Calculated properties

formula & space group & theory & result \\
\hline
DyNiZn & Pnma & r2SCAN & unit cell volume (12 atoms) 207.5 Å³ \\
Dy2ZrS4 & Cmmm & PBEsol & cell volume 308.3 Å³; number of formula units Z 2 \\
MgCoC & P6_3/mmc & r2SCAN & unit cell volume (6 atoms) 68.64 Å³ \\
MgAu3 & I4/mmm & HSE06 & cell volume 139.2 Å³; number of formula units Z 2; volume per atom 17.40 Å³ \\
VTiNbO6 & Cm & PET-OMat-S (machine-learned potential) & unit-cell volume 216.9 Å³; number of atoms in the cell 18; volume per atom 12.05 Å³ \\
Ta2NbCN2 & Cm & r2SCAN & conventional cell volume (Z = 4) 264.2 Å³ \\
La4Cu3Al & Pmm2 & r2SCAN & unit cell volume 208.0 Å³; number of atoms in the cell 8 \\
CeHf2N4 & Pnma & r2SCAN+rVV10 & volume of the unit cell 354.8 Å³; number of atoms in the cell 28; volume per atom 12.67 Å³ \\